Calculations on the (0 0 1) face of La$_{5}$Sn$_{2}$O$_{12}$ (lanthanum tin oxide) (C2/m) (outermost layer 2 O, subsurface La and, on the other side, outermost layer La, subsurface 2 O) with DFT-r2SCAN yield a mean surface energy of 0.98 J/m² and a mean tensile surface stress averaged over directions of 0.2 N/m.

Calculations on the (1 1 0) face of Y$_{4}$TaN$_{5}$ (yttrium tantalum nitride) (I4) (outermost layer Y, subsurface N and, on the other side, outermost layer N, subsurface Y) with DFT-r2SCAN yield a mean surface energy of 1.62 J/m² and a mean tensile surface stress averaged over directions of 1.1 N/m.

With DFT-r2SCAN, we obtain for the (02$\bar{2}$1) face of Sr$_{6}$ScGa(BO$_{3}$)$_{6}$ (R$\bar{3}$) (outermost layer O, subsurface O (out of 3 O) and Sr and, on the other side, outermost layer 2 O (out of 3 O), subsurface B) a mean surface energy of 1.05 J/m² and a mean tensile surface stress averaged over directions of 0.6 N/m.

With DFT-r2SCAN, we obtain for the (1 1 0) face of Y$_{5}$Pt$_{2}$Sb (yttrium platinum antimonide) (I4/mcm) (outermost layer Y$_{4}$Pt$_{2}$, subsurface Pt and, on the other side, outermost layer Pt, subsurface 2 Y) a mean surface energy of 1.24 J/m² and a mean tensile surface stress averaged over directions of 0.5 N/m.

With DFT-r2SCAN, we obtain for the (100) surface of Sr2Pb2EuCu3O8 (P4/mmm) (ending in Pb2Cu2O4 over Sr2EuCuO4 and, on the other side, ending in Sr2EuCuO4 over Pb2Cu2O4) a mean surface energy of 0.87 J/m² and a mean tensile surface stress averaged over directions of 1.5 N/m.

Calculations on the (100) surface of Ca5Si2O8(CO3) (P21/c) (ending in half a plane of Ca over O, O, C, 2 O, O, Ca, Si, Ca, 2 O, 2 O, Ca, Si, Ca, O, 2 O, C, O, O, 2 Ca and O and, on the other side, ending in half a plane of Ca over O, O, O, Ca, SiO, SiO, Ca, O, O, O, 2 Ca and O) with DFT-r2SCAN yield a mean surface energy of 1.06 J/m² and a mean tensile surface stress averaged over directions of -0.1 N/m.

With DFT-r2SCAN, we obtain for the (1 0 0) face of Ti$_{2}$VIr intermetallic (Ama2) (outermost layer Ti, subsurface TiVIr and, on the other side, outermost layer TiVIr, subsurface Ti) a mean surface energy of 2.38 J/m² and a mean tensile surface stress averaged over directions of 1.8 N/m.

Calculations on the (100) surface of V3S4 (C2/m) (ending in S over V) with DFT-r2SCAN yield a mean surface energy of 1.35 J/m² and a mean tensile surface stress averaged over directions of 0.1 N/m.

Calculations on the (010) surface of Na2CdCl4 (Pbam) (ending in Na over Cl and, on the other side, ending in Cl over Cd) with DFT-r2SCAN yield a mean surface energy of 0.25 J/m², a filled surface states above valence top of 0.37 eV and a mean tensile surface stress averaged over directions of 0.2 N/m.

Calculations on the (0 0 1) face of SrPt$_{2}$Ge$_{2}$ (strontium platinum germanide) (P4/nmm) (outermost layer a half layer of Sr, subsurface Pt and, on the other side, outermost layer a half layer of Sr, subsurface Ge) with DFT-r2SCAN yield a mean surface energy of 1.07 J/m² and a mean tensile surface stress averaged over directions of 0.0 N/m.

Calculations on the (10$\bar{1}$1) face of Ba$_{2}$Sr$_{3}$InAl$_{5}$ intermetallic (P$\bar{6}$m2) (outermost layer Ba (out of BaAl), subsurface a half layer of Sr and InAl$_{3}$ and, on the other side, outermost layer a half layer of Sr, subsurface Al (out of BaAl) and Al) with DFT-r2SCAN yield a mean surface energy of 0.69 J/m² and a mean tensile surface stress averaged over directions of 0.7 N/m.

With DFT-r2SCAN, we obtain for the (0 2 1) face of Co$_{6}$GaAl$_{5}$ intermetallic (Cmmm) (outermost layer a half layer of Co, subsurface Ga and, on the other side, outermost layer a half layer of Co, subsurface Al, Co, Al, Co, Al, Co, Al, Co and Al) a mean surface energy of 2.60 J/m² and a mean tensile surface stress averaged over directions of 1.9 N/m.

With DFT-r2SCAN, we obtain for the (20-1) surface of Ba2BiIr3O12 (C2/m) (ending in Bi over Ba and, on the other side, ending in Ba over O) a mean surface energy of 0.64 J/m² and a mean tensile surface stress averaged over directions of -0.5 N/m.

Calculations on the (1 1 0) face of Sr$_{2}$Al$_{2}$O$_{5}$ (strontium aluminum oxide) (Ima2) (outermost layer a half layer of Al, subsurface SrO) with DFT-r2SCAN yield a mean surface energy of 1.17 J/m², an empty surface states below conduction bottom of 1.00 eV and a mean tensile surface stress averaged over directions of -0.2 N/m.

Calculations on the (1 0 0) face of Ti$_{3}$W intermetallic (Fm$\bar{3}$m) (outermost layer 2 Ti, subsurface TiW and, on the other side, outermost layer TiW, subsurface 2 Ti) with DFT-r2SCAN yield a mean surface energy of 2.11 J/m² and a mean tensile surface stress averaged over directions of 2.1 N/m.

With DFT-r2SCAN, we obtain for the (0 1 0) face of Sc$_{5}$Te$_{2}$ (scandium telluride) (Cmcm) (outermost layer Sc, subsurface Te and 2 Sc) a mean surface energy of 0.94 J/m² and a mean tensile surface stress averaged over directions of -1.4 N/m.

With DFT-r2SCAN, we obtain for the (1 0 0) face of FeCo$_{3}$ intermetallic (P4/mmm) (outermost layer FeCo, subsurface 2 Co and, on the other side, outermost layer 2 Co, subsurface FeCo) a mean surface energy of 2.66 J/m² and a mean tensile surface stress averaged over directions of 0.7 N/m.

With r²SCAN+rVV10, we obtain for the (01-18) surface of ZnInAsTe (R3m) (ending in InAs over ZnTe and, on the other side, ending in ZnTe over InAs) a mean surface energy of 0.57 J/m² and a mean tensile surface stress averaged over directions of 0.4 N/m.

With DFT-r2SCAN, we obtain for the (1 0 1) face of Ni$_{2}$GeSi (Pmn2$_{1}$) (outermost layer Ge, subsurface Ni and, on the other side, outermost layer Si, subsurface Ni) a mean surface energy of 1.51 J/m² and a mean tensile surface stress averaged over directions of 0.3 N/m.

Calculations on the (0 0 1) face of MnFe$_{3}$B$_{4}$ (manganese iron boride) (Pm) (outermost layer Fe, subsurface B, B and Mn and, on the other side, outermost layer Fe, subsurface B, B, Fe and Mn) with DFT-r2SCAN yield a mean surface energy of 2.83 J/m² and a mean tensile surface stress averaged over directions of 0.2 N/m.

Calculations on the (0 0 1) face of Zr$_{4}$N$_{3}$ (zirconium nitride) (I4/mmm) (outermost layer Zr$_{2}$N, subsurface Zr and, on the other side, outermost layer Zr, subsurface 2 N) with DFT-r2SCAN yield a mean surface energy of 1.68 J/m² and a mean tensile surface stress averaged over directions of 3.8 N/m.

Calculations on the (01-12) surface of Ni3C (R-3c) (ending in Ni over C and, on the other side, ending in Ni over Ni and C) with DFT-r2SCAN yield a mean surface energy of 2.00 J/m² and a mean tensile surface stress averaged over directions of 1.5 N/m.

With DFT-r2SCAN, we obtain for the (001) surface of HoIr2Si2 (P4/nmm) (ending in half a plane of Ho over Ir and, on the other side, ending in half a plane of Ho over Si) a mean surface energy of 2.00 J/m² and a mean tensile surface stress averaged over directions of 1.6 N/m.

With DFT-r2SCAN, we obtain for the (1 0 0) face of Nb$_{2}$Co$_{21}$B$_{6}$ (niobium cobalt boride) (Fm$\bar{3}$m) (outermost layer B, subsurface 2 Nb and, on the other side, outermost layer 4 Co, subsurface 4 Co and Co$_{5}$B$_{4}$) a mean surface energy of 2.93 J/m² and a mean tensile surface stress averaged over directions of 2.0 N/m.

With DFT-r2SCAN, we obtain for the (1 0 0) face of cubic SrNbO$_{3}$ (outermost layer SrO, subsurface NbO$_{2}$ and, on the other side, outermost layer NbO$_{2}$, subsurface SrO) a mean surface energy of 1.31 J/m² and a mean tensile surface stress averaged over directions of 1.8 N/m.